With r2SCAN, we obtain for hexagonal Dy2Ni12P7 in P-6 a CIE L* of 73, an a* value of 1, a CIE b* of 6 and a CIELAB chroma C* of 6.

With r2SCAN+rVV10, we obtain for Sr2CaYTe4 in P2/m a CIE L* of 47, an a* value of 0.00, a CIE b* of -11 and a CIELAB chroma C* of 11.